r2SCAN shifted to the HSE06 gap gives rhombohedral Ba4Nb2TcO12 (R3m, No. 160) a no(589 nm) of 2.01 and a refractive index for 589 nm light polarised parallel to the c-axis of 2.22.